First-principles data

GeSiN2O in P2_1, no. 4 by MACE-MPA-0 (machine-learned potential) -> cell volume 132.3 Å³, number of formula units Z 2